Computed values

Q: What does GGA-PBE give for intermetallic DyCoGa (space group No. 62)?
A: The volume of the conventional unit cell (12 atoms) is 213.0 Å³.

Q: What does PET-MAD-S 1.6 (machine-learned potential) give for ZrSn₂O₆ (zirconium tin oxide) (space group No. 162)?
A: The volume of the conventional unit cell (Z = 1) is 110.2 Å³.

Q: What does r²SCAN give for intermetallic Hf₃Pd₁₂Ga (space group No. 123)?
A: The volume of the conventional unit cell (Z = 1) is 248.2 Å³.

Q: What does r²SCAN give for SrGeBr6 (space group Fm-3m)?
A: The volume of the conventional unit cell (Z = 4) is 1338 Å³.

Task: estimate the GGA-PBEsol result for RbWO3 (space group Pm-3m).
Answer: volume of the conventional unit cell (Z = 1) 61.90 Å³

Task: estimate the r²SCAN result for Ti2CuSi2 (space group C2/m).
Answer: volume of the conventional unit cell 283.0 Å³, number of atoms in the cell 20 and volume per atom 14.15 Å³

Task: estimate the mBEEF result for Ta₆GaSb (tantalum gallium antimonide) (space group No. 200).
Answer: volume of the conventional unit cell 137.9 Å³ and number of formula units Z 1

Q: What does r²SCAN give for AgGaSe₂ (silver gallium selenide) (space group No. 84)?
A: The volume of the conventional unit cell (8 atoms) is 249.7 Å³.

Task: estimate the GGA-PBE result for Y₃C₂I (space group No. 164).
Answer: volume of the conventional unit cell 126.1 Å³ and number of formula units Z 1

Q: What does MACE-MPA-0 (machine-learned potential) give for CoSb₂ (cobalt antimonide) (space group No. 140)?
A: The volume of the conventional unit cell (12 atoms) is 235.1 Å³.

Task: estimate the GGA-PBE result for CaH₂ (calcium hydride) (space group No. 225).
Answer: volume of the conventional unit cell (Z = 4) 161.8 Å³

Task: estimate the HSE result for L12 Pt₃Ga.
Answer: volume of the conventional unit cell 59.31 Å³, number of atoms in the cell 4 and volume per atom 14.83 Å³